Computed values

C₁₁H₆F₅NO₂ (space group P1̄) | r2SCAN+rVV10 | electron effective mass in a direction tilted 16 degrees from the c axis: 0.84 m₀ | electron effective mass at 17° from the normal to the bc plane: 3.6 m₀
Cu₃Ag₂Zn₄ (space group C2/m) | DFT (r2SCAN) | optical absorption per unit volume of a small spherical particle in water between 400 and 700 nm: 23 μm²/μm³ | optical absorption per unit volume of a small spherical particle in water between 700 and 1350 nm: 0.72 μm²/μm³
C₉H₁₀NO₉Sm (space group P1̄) | r2SCAN+rVV10 | elastic constant C44: 17.1 GPa | elastic constant C55: 10.7 GPa | elastic constant C66: 16.5 GPa | elastic constant C14: -1.6 GPa | elastic constant C15: 4.0 GPa | elastic constant C16: -3.1 GPa
Ga₀.₆₈₇₅Al₀.₃₁₂₅As–AlP₀.₁₂₅As₀.₈₇₅ heterointerface, pseudomorphic on GaAs(001) | HSE06 + spin-orbit coupling | conduction band discontinuity ΔEc (positive if higher in AlP0.125As0.875): -0.201 eV | valence band discontinuity ΔEv (positive if higher in Ga0.6875Al0.3125As): 0.457 eV | calculated band gap Eg of Ga0.6875Al0.3125As: 1.718 eV | calculated band gap Eg of AlP0.125As0.875: 1.974 eV
Fr2In2As2O (space group C2/m) | r2SCAN+rVV10 | arsenic electric field gradient (Vzz): 6.13 ×10²¹ V/m² | quadrupole asymmetry parameter for arsenic: 0.94 | magnitude of the As quadrupole coupling constant: 46.1 MHz | As NQR frequency ν_NQR (highest line): 26.2 MHz | oxygen electric field gradient (Vzz): 11.1 ×10²¹ V/m² | quadrupole asymmetry parameter for oxygen: 0.11
Ag8In3 (space group C2/m), +1.2% shear strain between [100] and [010] | MACE-MPA-0 (machine-learned potential) | E_strained − E_unstrained: 0.255 meV atom⁻¹ | shear stress: 0.356 GPa
K₂Sc₂As₂O (space group I4/mmm) | r2SCAN + spin-orbit coupling | Eg (r2SCAN+SOC): 0.11 eV
RbPuTe₂ (space group P6₃/mmc) | r2SCAN+rVV10 | calculated Eg^dir: 0.54 eV | calculated band gap with SOC: 0.17 eV
ThTiO4 (space group I41/amd) | r2SCAN+rVV10 | cell volume per atom: 15 Å³/atom
MgZrPd₂Zn₂ (space group P3̄m1) | DFT (r2SCAN) | 450 nm reflectance: 50 % | 550 nm reflectance: 48 % | 633 nm reflectance: 52 % | 650 nm reflectance: 56 %
LiVO₂(TeO₃) (space group P2₁2₁2₁), vanadium-site Mo (Mo_{V}) | r2SCAN with HSE06 band edges (remark: further charges may be stable) | ZPL position for hole capture by a center of charge 0: 2.50 eV | reorganisation energy λ for hole capture by a centre of charge 0: 0.89 eV | mean phonon energy ħω for hole capture at q = 0: 67 meV | classical barrier ΔEb for non-radiative hole capture in the 0 charge state: 0.72 eV | spectral width of the emission at T = 300 K (h⁺ capture, initial q = 0): 0.62 eV
Ni₃C (space group R3̄c), biaxially strained by -1.2% in the (0001) plane | DFT-PBEsol | lowest zone-center optical phonon frequency (negative if imaginary): 138.8 cm⁻¹